CuCoMn2Sb2 (P-4m2, tetragonal) by MACE-MPA-0 (machine-learned potential) → unit cell volume (6 atoms) 106.4 Å³, volume per atom 17.73 Å³
rock-salt CaO (Fm-3m) by revPBE+D3(BJ) → unit cell volume 110.8 Å³, number of formula units Z 4
Cr3ScO9 (Cc, monoclinic) by r2SCAN+U → unit cell volume (Z = 4) 832.0 Å³
Sn2CuAuNi4 (Amm2, orthorhombic) by r2SCAN+rVV10 → unit cell volume (Z = 2) 217.7 Å³, volume per atom 13.60 Å³
hexagonal Laves phase zirconium dialuminide by BEEF-vdW → unit cell volume (12 atoms) 212.4 Å³
MgHgSeTe (R3m) by PBEsol → unit cell volume (hexagonal axes) 365.7 Å³, number of atoms in the cell 12
RbSiH2 (C2, monoclinic) by r2SCAN+SOC → unit cell volume 387.4 Å³, number of formula units Z 4
InPt2Ca2 (C2/c, monoclinic) by r²SCAN → unit cell volume (20 atoms) 452.7 Å³
Pb4S3Se (R-3m, rhombohedral) by PET-MAD-S 1.6 (machine-learned potential) → unit cell volume (hexagonal axes) 658.6 Å³, number of formula units Z 3
Zn2Au3AgMg2Sr2 (C2, monoclinic) by MACE-MPA-0 (machine-learned potential) → unit cell volume (20 atoms) 458.4 Å³, volume per atom 22.92 Å³
Ba4Sr2Te3S3 (Cm) by HSE06 → unit cell volume (24 atoms) 869.2 Å³
WCdBa2O6 (I4/m, tetragonal) by PET-OMAD-S (machine-learned potential) → unit cell volume 289.0 Å³, number of atoms in the cell 20
InSc6GaN8 (C2/m, monoclinic) by LDA → unit cell volume 349.2 Å³, number of formula units Z 2
SnZrTe (P4/nmm, tetragonal) by MS0 → unit cell volume 143.8 Å³, number of formula units Z 2, volume per atom 23.97 Å³
PtNbGe (Pnma, orthorhombic) by HSE06 → unit cell volume (Z = 4) 190.4 Å³, volume per atom 15.87 Å³
chalcopyrite zinc germanium phosphide (I-42d, tetragonal) by HISS → unit cell volume (Z = 4) 316.0 Å³
BiSb3Se2Te4 (R3m) by LDA → unit cell volume (hexagonal axes) 891.4 Å³, number of formula units Z 3
In3Ga4As7 (R3m) by PET-MAD-S 1.6 (machine-learned potential) → unit cell volume (hexagonal axes, Z = 3) 1060 Å³
Bi2PbMn3 (P6_3/mmc, hexagonal) by r²SCAN → unit cell volume (Z = 2) 285.8 Å³, volume per atom 23.82 Å³
Co12IrPd3 (P-6m2, hexagonal) by SevenNet-l3i5 (machine-learned potential) → unit cell volume 195.5 Å³, number of formula units Z 1
Sn4CdPbS6 (P2/m, monoclinic) by MACE-MPA-0 (machine-learned potential) → unit cell volume 296.4 Å³, number of formula units Z 1, volume per atom 24.70 Å³
Mn2CO (P-6m2, hexagonal) by PBEsol+U (remark: doubtful) → unit cell volume 42.17 Å³, number of atoms in the cell 4
Zn3MgSe3Te (R3m, rhombohedral) by r²SCAN → unit cell volume (hexagonal axes) 602.7 Å³, number of atoms in the cell 24, volume per atom 25.11 Å³
WSn2MgO6 (R3m, rhombohedral) by HSE06 → unit cell volume (hexagonal axes) 396.9 Å³, number of atoms in the cell 30